Calculated properties

crystal & space group & theory & result \\
\hline
NiAu$_3$Bi$_8$ & R$\bar{3}$ & r2SCAN+rVV10 & absorptive part of the interband relative permittivity at 3 eV 15; absorptive part of the interband relative permittivity at 5 eV 5.0 \\
LaMgPd$_2$Ga$_2$ & P$\bar{3}$m1 & r²SCAN & absorptive part of the interband relative permittivity at 0.5 eV 57; absorptive part of the interband relative permittivity at 0.75 eV 41; absorptive part of the interband relative permittivity at 1 eV 27; absorptive part of the interband relative permittivity at 1.25 eV 19; absorptive part of the interband relative permittivity at 1.5 eV 21; absorptive part of the interband relative permittivity at 2 eV 14 \\
Zn$_7$Al & I4/mmm & r²SCAN & absorptive part of the interband relative permittivity at 3 eV 14; absorptive part of the interband relative permittivity at 5 eV 1.6 \\
PrPd2Al & Pnma & r²SCAN & absorptive part of the interband relative permittivity at 3 eV 12; absorptive part of the interband relative permittivity at 5 eV 6.0 \\
Pd$_2$TiSb & P4/mmm & r²SCAN & absorptive part of the interband relative permittivity at 0.5 eV 52; absorptive part of the interband relative permittivity at 0.75 eV 54; absorptive part of the interband relative permittivity at 1 eV 31; absorptive part of the interband relative permittivity at 1.25 eV 24; absorptive part of the interband relative permittivity at 1.5 eV 21; absorptive part of the interband relative permittivity at 2 eV 16 \\
YCuSbO & P4/nmm & r²SCAN & absorptive part of the interband relative permittivity at 3 eV 4.0; absorptive part of the interband relative permittivity at 5 eV 6.7 \\
Chevrel-phase SrMo$_6$Se$_8$ & - & r²SCAN & absorptive part of the interband relative permittivity at 0.5 eV 6.4; absorptive part of the interband relative permittivity at 0.75 eV 9.1; absorptive part of the interband relative permittivity at 1 eV 5.3; absorptive part of the interband relative permittivity at 1.25 eV 2.9; absorptive part of the interband relative permittivity at 1.5 eV 2.4; absorptive part of the interband relative permittivity at 2 eV 4.7 \\
Ta$_4$VRu$_5$ & P4/mmm & r²SCAN & absorptive part of the interband relative permittivity at 3 eV 29; absorptive part of the interband relative permittivity at 5 eV 15 \\
ordered ScSb$_{0.2}$As$_{0.8}$ & I4/m & r²SCAN & absorptive part of the interband relative permittivity at 3 eV 13; absorptive part of the interband relative permittivity at 5 eV 7.3 \\
SrCa$_2$Ag$_3$ & P4/mmm & r²SCAN & absorptive part of the interband relative permittivity at 3 eV 4.6; absorptive part of the interband relative permittivity at 5 eV 2.9 \\
ordered Mg$_{2.5}$Zn$_{0.5}$Pd & Pbam & r²SCAN & absorptive part of the interband relative permittivity at 0.5 eV 120; absorptive part of the interband relative permittivity at 0.75 eV 62; absorptive part of the interband relative permittivity at 1 eV 37; absorptive part of the interband relative permittivity at 1.25 eV 28; absorptive part of the interband relative permittivity at 1.5 eV 18; absorptive part of the interband relative permittivity at 2 eV 13 \\
LaYAsS & R3m & r2SCAN+rVV10 & absorptive part of the interband relative permittivity at 3 eV 5.6; absorptive part of the interband relative permittivity at 5 eV 7.6 \\